Computed values

With hybrid DFT (HSE06), we obtain for a pair made of a substitutional Y impurity at the Ti site and a substitutional F impurity at the O site in anatase TiO2 (remark: the host may rearrange around Y_Ti(+1)) a binding energy (positive if they attract) (Fermi level at the host's own trapped hole's level) of 0.05 eV.